First-principles data

Crystal & Space group & Functional & Result \\
\hline
Rh2MoO6 & P42/mnm, No. 136 & PET-OMat-S (machine-learned potential) & cell volume V 197.6 Å³; number of formula units Z 2 \\
CdGeAs2 & Pmn21 & DFT-PBE & cell volume V 213.4 Å³; number of atoms in the cell 8 \\
HgVF4 & C2/m & r2SCAN+U & cell volume V (Z = 6) 1074 Å³ \\
SrTl2P2 & P63/mmc & DFT (LDA) & cell volume V 261.3 Å³; number of atoms in the cell 10 \\
Al2PBi & I-42d, No. 122 & B3PW91 & cell volume V (Z = 4) 409.0 Å³ \\
gallium (Ga) & I-43d, No. 220 & PET-OMat-S (machine-learned potential) & cell volume V (12 atoms) 228.6 Å³; volume per atom 19.05 Å³ \\
Sr2Zn3In4Ga & P-4m2 & DFT-r2SCAN & cell volume V 240.0 Å³; number of atoms in the cell 10; volume per atom 24.00 Å³ \\
YMoN2 & Pnma, No. 62 & DFT-r2SCAN & cell volume V 191.8 Å³; number of atoms in the cell 16 \\
rocksalt silver(I) bromide & Fm-3m, No. 225 & PET-OMAD-S+D3(BJ) (machine-learned potential) & cell volume V (Z = 4) 174.7 Å³ \\
ScNiSn & Pnma, No. 62 & r2SCAN+rVV10 & cell volume V 213.5 Å³; number of atoms in the cell 12 \\
La2RhPt3Sn4 & P-4m2, No. 115 & DFT-r2SCAN & cell volume V (10 atoms) 225.1 Å³ \\
SrCaS2 & P4/mmm, No. 123 & DFT-PBE & cell volume V 103.4 Å³; number of atoms in the cell 4 \\
Ag4AlGa & P321, No. 150 & r2SCAN+rVV10 & cell volume V 293.9 Å³; number of atoms in the cell 18 \\
Al3B3N3SbP2 & P31m & MACE-MPA-0 (machine-learned potential) & cell volume V (12 atoms) 152.9 Å³ \\
RbZn2AlAs3 & P42/mmc, No. 131 & r2SCAN+rVV10 & cell volume V 335.9 Å³; number of atoms in the cell 14 \\
Sn3S & Pmm2, No. 25 & r2SCAN+rVV10 & cell volume V 106.3 Å³; number of atoms in the cell 4 \\
TiRh5 & Cmmm, No. 65 & DFT-r2SCAN & cell volume V (12 atoms) 167.5 Å³; volume per atom 13.96 Å³ \\
Sb2SSe2 & C2/m & SCAN+rVV10 & cell volume V 262.6 Å³; number of atoms in the cell 10 \\
Ta4NiGa & P4/nbm, No. 125 & DFT-r2SCAN & cell volume V 193.9 Å³; number of atoms in the cell 12; volume per atom 16.16 Å³ \\
Sr2NbN3 & C2/c & DFT-r2SCAN & cell volume V (48 atoms) 849.6 Å³ \\
Hf2TiN & P63/mmc & r2SCAN+rVV10 & cell volume V 128.3 Å³; number of atoms in the cell 8 \\
ZrMo2C & P63/mmc, No. 194 & r2SCAN+SOC & cell volume V 120.3 Å³; number of atoms in the cell 8 \\
GeHfN2 & R-3m & optB88-vdW & cell volume V (hexagonal axes) 156.0 Å³; number of atoms in the cell 12; volume per atom 13.00 Å³ \\
alpha-cadmium sulphate & Pmn21, No. 31 & r2SCAN+rVV10 & cell volume V (12 atoms) 143.8 Å³ \\